First-principles data

DFT (PBEsol) gives SrCaCu2P2 (P-3m1) a conventional cell volume of 113.5 Å³, a number of formula units Z of 1 and a volume per atom of 18.92 Å³.
r2SCAN meta-GGA predicts that Ta2CoAu (P4mm) has a volume of the conventional unit cell of 63.64 Å³ and a number of formula units Z of 1.
r2SCAN+D3(BJ)-ATM gives intermetallic MgZrRh (P4/nmm, tetragonal) a volume of the unit cell (6 atoms) of 107.6 Å³.
DFT (PBEsol) predicts that In2 Ni4 P1 Sb1 Ti4 (I-4, tetragonal) has a cell volume V of 382.8 Å³ and a number of atoms in the cell of 24.
r2SCAN+U gives O8 P2 Rb1 U1 (P-3m1, trigonal) a conventional cell volume of 213.5 Å³ and a number of atoms in the cell of 12.
GFN1-xTB (tight binding) gives ZrSe2 (P21/c) a volume of the conventional unit cell of 279.2 Å³ and a number of formula units Z of 4.
SevenNet-0 (machine-learned potential) predicts that Se2 Te1 Y2 (I-4m2, tetragonal) has a conventional cell volume (Z = 2) of 345.6 Å³ and a volume per atom of 34.56 Å³.
r2SCAN+rVV10 gives RbInS2 (C2/c) a cell volume V (64 atoms) of 1884 Å³.
r2SCAN meta-GGA predicts that intermetallic NiPd<sub>5</sub> (P-3m1, trigonal) has a cell volume V (6 atoms) of 86.34 Å³.
r2SCAN meta-GGA predicts that intermetallic MgMn<sub>2</sub> (P6<sub>3</sub>/mmc, hexagonal) has a volume of the conventional unit cell (12 atoms) of 202.8 Å³ and a volume per atom of 16.90 Å³.
r2SCAN meta-GGA gives the aluminum rhenium oxide AlReO<sub>4</sub> (C2/m, monoclinic) a cell volume V of 233.0 Å³, a number of atoms in the cell of 24 and a volume per atom of 9.710 Å³.
r2SCAN meta-GGA predicts that the zinc manganese osmium oxide Zn<sub>2</sub>Mn<sub>3</sub>OsO<sub>8</sub> (R-3m, rhombohedral) has a unit-cell volume (hexagonal axes) of 467.0 Å³ and a number of atoms in the cell of 42.
r2SCAN meta-GGA predicts that zinc blende ZnTe has a unit cell volume of 228.6 Å³ and a number of formula units Z of 4.
DFT (PBE) predicts that Ge1 In2 Na2 Se6 (Cc, monoclinic) has a cell volume V (44 atoms) of 1343 Å³ and a volume per atom of 30.53 Å³.
r2SCAN+U gives magnesium cobalt diphosphate (C2, monoclinic) a unit-cell volume (Z = 2) of 236.3 Å³.
r2SCAN meta-GGA gives the calcium iridium silicide Ca<sub>2</sub>Ir<sub>3</sub>Si (R-3m, rhombohedral) a volume of the conventional unit cell (hexagonal axes) of 309.5 Å³, a number of formula units Z of 3 and a volume per atom of 17.19 Å³.